tetragonal TaPd (space group No. 129), (100) facet, 8.2 Å thick layer
functional: WC
density of states N(E) averaged over approximately EF ± 0.2 eV: 1.099 states/eV per atom

L12 TiRh3, +3.6% equibiaxial strain in (110)
functional: SCAN
remark: doubtful: the k-mesh, or the interpolation on it, may be too coarse
density of states N(E) averaged over approximately EF ± 0.2 eV: 0.943 states/eV per atom

orthorhombic FeNi4 (space group No. 71), (100)-plane biaxial strain: +3%, cell clamped out of plane
functional: WC
density of states N(E) averaged over approximately EF ± 0.2 eV: 1.241 states/eV per atom
near-EF spin polarization: -73.29 %
max. atomic spin moment ms: 2.781 μB

Ru2Cu2Zn3Cd (space group Fmmm), -1% biaxial strain in the (001) plane
functional: AM05
density of states N(E) averaged over approximately EF ± 0.2 eV: 0.385 states/eV per atom
strain energy Es: 2.713 meV/atom
mean in-plane normal stress in the tension-positive convention: -3.533 GPa

hexagonal Ru2Ir (space group No. 187)
functional: DFT (PBEsol)
density of states N(E) averaged over approximately EF ± 0.2 eV: 0.798 states/eV per atom

monoclinic Mn2Fe5Pt3 (space group No. 10)
functional: PBEsol+SOC
remark: doubtful
density of states N(E) averaged over approximately EF ± 0.2 eV: 0.977 states/eV per atom
max. atomic spin moment ms: 2.691 μB
magnitude of the largest atomic orbital magnetic moment: 0.065 μB

orthorhombic HfMnCoPt (space group No. 47), -1% equibiaxial strain in (001)
functional: PBEsol+SOC
density of states N(E) averaged over approximately EF ± 0.2 eV: 0.613 states/eV per atom
max. atomic spin moment ms: 3.064 μB
magnitude of the largest atomic orbital magnetic moment: 0.041 μB

Y4Al5Zn (space group Amm2), +1% uniaxial strain along [100]
functional: DFT (LDA)
density of states N(E) averaged over approximately EF ± 0.2 eV: 0.826 states/eV per atom

tetragonal Ta2Sn (space group No. 139), (110) facet, 10.0 Å thick layer
functional: hybrid DFT (HSE06)
density of states N(E) averaged over approximately EF ± 0.2 eV: 0.706 states/eV per atom

AgCu2Br4 (space group I-4), on the lattice of AgCu2I4
functional: MS2
density of states N(E) averaged over approximately EF ± 0.2 eV: 1.258 states/eV per atom

CuAuAgIn (space group I-4m2), on the lattice of PdAuAgIn
functional: AM05
density of states N(E) averaged over approximately EF ± 0.2 eV: 0.299 states/eV per atom
Fermi velocity averaged over the Fermi surface: 12.03 10⁵ m/s

monoclinic Ru2Ti2CN (space group No. 6)
functional: DFT (LDA)
density of states N(E) averaged over approximately EF ± 0.2 eV: 0.706 states/eV per atom

rhombohedral Nb2CSe2 (space group No. 166)
functional: vdW-DF2
density of states N(E) averaged over approximately EF ± 0.2 eV: 0.234 states/eV per atom

Ca2Pt2GaSn3 (space group Cm)
functional: optB88-vdW
density of states N(E) averaged over approximately EF ± 0.2 eV: 0.350 states/eV per atom

trigonal PdNi3GeSi (space group No. 156), (11-20) facet, 5.9 Å thick layer
functional: AM05
density of states N(E) averaged over approximately EF ± 0.2 eV: 0.679 states/eV per atom

rhombohedral PdAu (space group No. 166)
functional: vdW-DF-cx
density of states N(E) averaged over approximately EF ± 0.2 eV: 0.691 states/eV per atom
Fermi velocity averaged over the Fermi surface: 4.844 10⁵ m/s